Calculated properties

Task: estimate the WC result for HfNbGe2 (Imm2).
Answer: D(E) averaged from about 0.2 eV below to about 0.2 eV above EF 0.889 states/eV per atom and mean Fermi velocity ⟨vF⟩ 2.408 10⁵ m/s

Q: What does r²SCAN give for SrNi4Sb12 (Im-3)?
A: The ε′(633 nm) is 0.13 and the imaginary relative permittivity (2nk) at 633 nm is 24.

Task: estimate the DFT-LDA result for FrGaTe2 (P6_3/mmc).
Answer: mean atomic volume 33 A^3/atom

Task: estimate the r²SCAN result for AlN (0001) contacted by YCu5.
Answer: specific interfacial energy 1.54 J/m²

Q: What does r²SCAN give for BiCoO3 (Pnma)?
A: The mass density is 9.63 g/cm^3 and the E_coh per atom is 4.31 eV atom⁻¹.

Task: estimate the r²SCAN with HSE06 band edges result for interstitial O in BaSbO(BO3) (Pnma) (in the growth that favours it most) (remark: further charges may be stable).
Answer: formation energy at the VBM for charge state 0 1.44 eV and formation energy at the VBM for charge state -2 6.55 eV

Q: What does r²SCAN+rVV10 give for C21H15BrO (Cc)?
A: The E above hull is 193 meV per atom, the E_coh per atom is 5.31 eV atom⁻¹ and the mass density is 1.59 g/cm^3.

Q: What does r²SCAN+rVV10 give for Sc5Sb4Te (Immm)?
A: The calculated E_gap is 0.0 eV.